{"compound": "PdIn", "space_group": "Pm-3m", "method": "r2SCAN meta-GGA", "cell volume (2 atoms) [Å³]": 34.88}
{"compound": "cobalt chromate", "space_group": "Pnma", "method": "SevenNet-0 (machine-learned potential)", "unit-cell volume [Å³]": 314.0, "number of formula units Z": 4}